DFT results

When the rubidium thallium lanthanum sulfide Rb4TlLa3S8 (space group R-3m) is calculated with r²SCAN+rVV10, the VB1–VB2 splitting is 0.00 eV.
We ran r²SCAN+rVV10 on C3H12N12O2 (space group P-1) and found that its VB1–VB2 splitting is 0.00 eV.
When Cd5 Cl6 Mg1 P2 (space group P-3m1) is calculated with r²SCAN+rVV10, the VB1–VB2 splitting is 0.04 eV.
When the rubidium thallium gallium fluoride RbTl2Ga3F12 (space group R-3m) is calculated with r²SCAN, the VB1–VB2 splitting is 0.02 eV.